{"compound": "σ-Ta2Al", "space_group": "P42/mnm", "method": "MS2", "volume of the unit cell [Å³]": 499.5, "number of atoms in the cell": 30}
{"compound": "Ba2ZrTaO6", "space_group": "P4/mmm, #123", "method": "DFT (PBE)", "unit cell volume [Å³]": 146.4, "number of formula units Z": 1}
{"compound": "InYSe2", "space_group": "Cccm, #66", "method": "MACE-MPA-0 (machine-learned potential)", "conventional cell volume (16 atoms) [Å³]": 424.6}
{"compound": "LiMg2P2", "space_group": "I4/mmm, #139", "method": "DFT (PBEsol)", "unit-cell volume (10 atoms) [Å³]": 193.1, "volume per atom [Å³]": 19.31}
{"compound": "Ba2CdGe3", "space_group": "Fmmm, #69", "method": "DFT (r2SCAN)", "unit cell volume (48 atoms) [Å³]": 1399}
{"compound": "Ba3MgO4", "space_group": "R-3c, #167", "method": "DFT (r2SCAN)", "volume of the conventional unit cell (hexagonal axes, 48 atoms) [Å³]": 906.1}
{"compound": "BaSr2Ti3O9", "space_group": "P4/mmm, #123", "method": "DFT (PBEsol)", "volume of the conventional unit cell (15 atoms) [Å³]": 180.9}
{"compound": "ordered Mg0.2Cd0.2Zn0.6S", "space_group": "R3m, #160", "method": "DFT (PBE)", "unit cell volume (hexagonal axes, 30 atoms) [Å³]": 654.8}
{"compound": "Pb2SnSeTe2", "space_group": "Imm2, #44", "method": "DFT (PBEsol)", "cell volume [Å³]": 371.3, "number of formula units Z": 2}
{"compound": "InGaAl3Sb5", "space_group": "Imm2, #44", "method": "DFT (PBEsol)", "volume of the conventional unit cell [Å³]": 601.5, "number of formula units Z": 2}
{"compound": "SrNbNO2", "space_group": "Ima2, #46", "method": "hybrid DFT (HSE06)", "cell volume (Z = 4) [Å³]": 260.7}
{"compound": "Ni2Pd4Cu3", "space_group": "C2/m, #12", "method": "DFT (r2SCAN)", "cell volume [Å³]": 233.3, "number of atoms in the cell": 18}
{"compound": "Ag2CrO2", "space_group": "P-3m1, #164", "method": "MACE-MPA-0 (machine-learned potential)", "unit cell volume [Å³]": 69.46, "number of atoms in the cell": 5}
{"compound": "tetragonal chalcocite (cuprous sulfide)", "method": "r2SCAN+D4", "unit cell volume (Z = 4) [Å³]": 172.1}
{"compound": "Cr4Si3", "space_group": "P-31m, #162", "method": "DFT (r2SCAN)", "cell volume [Å³]": 429.8, "number of atoms in the cell": 35}
{"compound": "Ba3PtHg", "space_group": "I4mm, #107", "method": "DFT (r2SCAN)", "conventional cell volume (Z = 2) [Å³]": 379.8, "volume per atom [Å³]": 37.98}